Simulation summary

| Crystal | Space group | Functional | Energy above hull [meV/atom] | Cohesive energy [eV/atom] | Density [g/cm³] |
|---|---|---|---|---|---|
| Eu1 K1 O4 V1 | Cmcm, #63 | DFT-r2SCAN | 42 | 5.56 | 4.53 |